First-principles data

Q: What does r2SCAN meta-GGA give for Pt$_{5}$Sb$_{2}$ (space group #63)?
A: The Fermi-level density of states is 0.54 per eV per atom.

Q: What does r2SCAN meta-GGA give for TiAl3-type VPd$_{3}$?
A: The Fermi-level density of states is 0.72 per eV per atom.